When rucklidgeite (Bi$_2$PbTe$_4$) is calculated with strained cells' levels (r²SCAN, without spin-orbit coupling), the deformation potential constant E$_1$ for electrons is 3.7 eV. We ran strained cells' levels (r²SCAN, without spin-orbit coupling) on sulvanite-type Cu3VTe4 (P-43m) (temperature: 900, bands: hse06, carriers: electrons, doping: 19) and found that its deformation potential constant E$_1$ for electrons is 1.3 eV.